First-principles data

MnWB$_{4}$ (manganese tungsten boride) (Immm, orthorhombic) by RPA@PBEsol (remark: doubtful: it includes the strain energy of another functional's geometry) => alloy formation enthalpy from the P6/mmm parent compounds MnB$_{2}$ and WB$_{2}$ -10.83 meV per atom